At the HSE06 level, Na3Li2Fe3Zr2Ti2O15 (#150) shows a net moment per formula unit of 0.00 μB.

At the r²SCAN+rVV10 level, CsSiI3 (R3m) shows a total spin moment of 0.00 μB per formula unit.

According to HSE06, TlFeO2 (#122) has a net moment per formula unit of 0.00 μB.

According to r2SCAN, ScGaSiO5 (#14) has a net magnetic moment of 0.00 μB per formula unit.